First-principles data

formula; symmetry; theory; remark; result
Zr3B4; No. 71; r2SCAN; -; cell volume (14 atoms) 169.8 Å³
CdHgO2; No. 166; WC; -; "cell volume (hexagonal axes) 195.1 Å³; number of formula units Z 3"
InGaAlSb2As; No. 9; HSE06; -; cell volume (Z = 4) 686.9 Å³
PdSe2; No. 194; LDA; -; cell volume (6 atoms) 116.0 Å³
K2NiF4-type Ba2PbO4; -; SevenNet-l3i5 (machine-learned potential); -; cell volume (Z = 2) 259.2 Å³
γ-Ge3N4; Fd-3m; PBEsol; -; "cell volume 558.0 Å³; number of atoms in the cell 56; volume per atom 9.965 Å³"
CrNi3; No. 59; AM05; "not the ground state; doubtful"; "cell volume 82.55 Å³; number of atoms in the cell 8"
PdWS2Se2; No. 164; r²SCAN+rVV10; -; cell volume (6 atoms) 118.6 Å³
GaAlSb2; P3m1; HSE06; -; "cell volume 116.6 Å³; number of atoms in the cell 4"
Ta2Ir5RuSi4; No. 139; PBEsol; -; "cell volume (24 atoms) 328.1 Å³; volume per atom 13.67 Å³"
BaNiCuSi; No. 186; PBEsol; -; "cell volume 158.9 Å³; number of formula units Z 2"
ZrRhAl5; No. 123; r2SCAN; -; "cell volume (7 atoms) 118.0 Å³; volume per atom 16.86 Å³"
RbGaH; No. 166; WC; -; "cell volume (hexagonal axes) 424.2 Å³; number of formula units Z 6; volume per atom 23.57 Å³"
SnSiO4; I41/amd; HSE06; -; cell volume (24 atoms) 252.5 Å³
spinel Hf3N4; -; TPSS; -; "cell volume 742.5 Å³; number of formula units Z 8"
hexagonal Rb3Bi; -; optB86b-vdW; -; "cell volume 400.8 Å³; number of atoms in the cell 8; volume per atom 50.10 Å³"
Cs3CoF6; No. 225; r²SCAN+rVV10; not the ground state; cell volume (40 atoms) 814.7 Å³
SrSn3Te4; No. 166; r²SCAN+rVV10; -; cell volume (hexagonal axes, 24 atoms) 799.2 Å³
GaAlO3; No. 155; PBE; -; cell volume (hexagonal axes, Z = 6) 282.6 Å³
ZnInGaP4H4; No. 113; HSE06; -; cell volume (22 atoms) 424.2 Å³
NaNO2; Imm2; PBE; -; "cell volume (8 atoms) 111.9 Å³; volume per atom 13.98 Å³"
CrRu2Ga; No. 225; AM05; -; "cell volume 205.6 Å³; number of formula units Z 4; volume per atom 12.85 Å³"
LaScAl2; No. 123; PBEsol; -; "cell volume 89.85 Å³; number of formula units Z 1; volume per atom 22.46 Å³"
K2Au3Tl; P63/mmc; r2SCAN; -; cell volume (Z = 2) 304.8 Å³
Mn4AsCl5; No. 10; r²SCAN+U+rVV10; -; cell volume (Z = 1) 218.0 Å³
Ti2Ag4Ni2B; No. 139; SevenNet-l3i5 (machine-learned potential); -; "cell volume 270.7 Å³; number of formula units Z 2; volume per atom 15.04 Å³"
Rb2CaMgSb2; No. 115; revTPSS; -; cell volume (6 atoms) 225.7 Å³
Sc4Ag2PdAl; No. 166; SevenNet-0 (machine-learned potential); -; cell volume (hexagonal axes, Z = 3) 468.6 Å³
MgMoN2; P63/mmc; rSCAN; -; cell volume (8 atoms) 76.78 Å³
Nb3Ni; No. 223; r2SCAN; -; "cell volume 130.3 Å³; number of atoms in the cell 8"
La3FeAl2O9; No. 123; PBE; -; "cell volume 167.8 Å³; number of atoms in the cell 15"
SrNbCN; No. 59; r2SCAN; -; "cell volume 128.2 Å³; number of atoms in the cell 8; volume per atom 16.03 Å³"